Calculated properties

Crystal  Symmetry  System  Theory  Result
HfP$_4$Sc$_3$  Cmmm, no. 65  -  r2SCAN meta-GGA  Sc 3d projected DOS at the Fermi level (states/eV per Sc atom) 0.27; Hf 5d projected DOS at the Fermi level (states/eV per Hf atom) 0.38; P 3p projected DOS at the Fermi level (states/eV per P atom) 0.073
Sc3CSe  Cmcm  -  r2SCAN meta-GGA  principal EFG component V$_{zz}$ at the C site 0.55 ×10²¹ V/m²; C quadrupolar asymmetry parameter η$_Q$ 0.75; principal EFG component V$_{zz}$ at the Se site -8.69 ×10²¹ V/m²; Se quadrupolar asymmetry parameter η$_Q$ 0.53
CaGe$_3$Ru  P6$_3$/mmc, no. 194  -  r2SCAN meta-GGA  minimum Ru–Ge interatomic distance 2.50 angstrom; minimum Ca–Ge interatomic distance 3.04 angstrom
SrFe2P2  I4/mmm  (001) surface, ending in half a plane of Sr over P  r2SCAN meta-GGA  surface energy σ 0.85 J/m^2